{"compound": "Al4O9V2", "space_group": "P-3c1", "method": "r²SCAN+U", "cell volume (30 atoms) [Å³]": 272.4}
{"compound": "spinel MgO4V2", "method": "PBEsol", "remark": "not the ground state", "cell volume [Å³]": 581.1, "number of formula units Z": 8}
{"compound": "FeSe2", "space_group": "P-3m1", "method": "r²SCAN+rVV10", "cell volume (Z = 1) [Å³]": 58.41}
{"compound": "In2Sc3N5", "space_group": "C2/m", "method": "PBEsol", "cell volume [Å³]": 235.3, "number of formula units Z": 2}